KNaSnS3 (Pnma) was studied in DFT-r2SCAN, where its unit cell volume (24 atoms) equals 683.0 Å³.
the silver molybdenum oxide Ag$_{2}$MoO$_{5}$ (P$\bar{1}$) was studied in r2SCANh, where its unit cell volume (16 atoms) equals 228.5 Å³.
Within DFT-r2SCAN, the hafnium tantalum nitride HfTaN$_{3}$ (R$\bar{3}$) is found to have a conventional cell volume (hexagonal axes) of 361.2 Å³ and a number of atoms in the cell of 30.
Within PET-MAD-S 1.6+D3(BJ) (machine-learned potential), Br6 Ge1 Rb1 Sc1 (P312) is found to have a cell volume V (9 atoms) of 321.4 Å³.
Cl6 Ge1 Rb1 Sc1 (P312) was studied in PET-OMat-S+D3(BJ) (machine-learned potential), where its cell volume equals 274.8 Å³, its number of atoms in the cell equals 9 and its volume per atom equals 30.53 Å³.
Within PET-OMAD-S (machine-learned potential), Ag4 Br1 Cl5 In2 (P3m1) is found to have a volume of the conventional unit cell of 357.3 Å³ and a number of formula units Z of 1.
Within DFT-PBEsol, the Sc-In compound Sc$_{5}$In (Cmcm) is found to have a cell volume (48 atoms) of 1095 Å³.
Within DFT-r2SCAN, the La-Ni-Zn compound La$_{2}$NiZn (Fm$\bar{3}$m) is found to have a unit-cell volume (Z = 4) of 389.1 Å³.
Ba2NiN2 (I4/mmm) was studied in PET-OMat-S (machine-learned potential), where its unit cell volume equals 220.5 Å³ and its number of atoms in the cell equals 10.
the lutetium rubidium telluride LuRbTe$_{2}$ (I4/mcm) was studied in DFT-PBEsol, where its unit-cell volume equals 591.0 Å³, its number of atoms in the cell equals 16 and its volume per atom equals 36.94 Å³.
Within r2SCAN+U, the potassium lithium cerium chloride K$_{2}$LiCeCl$_{6}$ (P2$_{1}$/c) is found to have a unit cell volume of 556.2 Å³, a number of formula units Z of 2 and a volume per atom of 27.81 Å³.
Bi2 Br2 F1 N1 (Pm) was studied in r2SCAN+rVV10, where its conventional cell volume (6 atoms) equals 130.4 Å³.
Within DFT-HSE06, orthorhombic CaTa$_{2}$O$_{6}$ is found to have a unit cell volume (36 atoms) of 447.8 Å³.
Nb5Mo3 (P4/mmm) was studied in DFT-PBEsol, where its unit cell volume equals 132.6 Å³ and its number of atoms in the cell equals 8.
Within DFT-HSE06, the beryllium zinc selenide BeZn$_{2}$Se$_{3}$ (P3m1) is found to have a cell volume V (Z = 1) of 126.6 Å³ and a volume per atom of 21.11 Å³.
Ca2TiSiO6 (Fm-3m) was studied in r2SCAN+U, where its cell volume V equals 408.0 Å³ and its number of formula units Z equals 4.
Within r2SCAN+rVV10, the terbium selenide Tb$_{4}$Se$_{3}$ (R$\bar{3}$m) is found to have a conventional cell volume (hexagonal axes, Z = 3) of 535.5 Å³.
Within DFT-r2SCAN, RbTlAu2I4 (I222) is found to have a unit cell volume (Z = 2) of 653.1 Å³.
TaW5 (P-1) was studied in DFT-HSE06, where its cell volume V (6 atoms) equals 96.67 Å³ and its volume per atom equals 16.11 Å³.
Within DFT-PBEsol, Cs4 La4 S1 Se3 Te4 (R3m) is found to have a conventional cell volume (hexagonal axes) of 1807 Å³, a number of formula units Z of 3 and a volume per atom of 37.65 Å³.
Within vdW-DF-cx, Y3C2 (P-3m1) is found to have a cell volume (Z = 1) of 101.5 Å³.
the Mn-Pt-Ga compound MnPt$_{5}$Ga (P4/mmm) was studied in DFT-r2SCAN, where its conventional cell volume equals 110.0 Å³, its number of atoms in the cell equals 7 and its volume per atom equals 15.72 Å³.
AlSc2In2N5 (R3m) was studied in DFT-PBE, where its unit cell volume (hexagonal axes) equals 346.0 Å³ and its number of formula units Z equals 3.
the magnesium cadmium telluride MgCdTe$_{2}$ (P3m1) was studied in vdW-DF-C09, where its cell volume V equals 137.0 Å³, its number of formula units Z equals 1 and its volume per atom equals 34.26 Å³.